YZrInGa intermetallic in P4mm
functional: SevenNet-l3i5 (machine-learned potential)
energy of formation: -0.50 eV/atom

Zn2GeO4 in Cmmm
functional: r2SCAN-L
energy of formation: -1.58 eV/atom